Simulation summary

* Mg2V3O8 (space group C2/m): r2SCAN+U heat capacity C_v at 50 K 18 J/(mol K), heat capacity C_v at 100 K 75 J/(mol K), heat capacity C_v at 200 K 179 J/(mol K), heat capacity C_v at 298 K 238 J/(mol K), heat capacity C_v at 600 K 298 J/(mol K), heat capacity C_v at 1000 K 315 J/(mol K)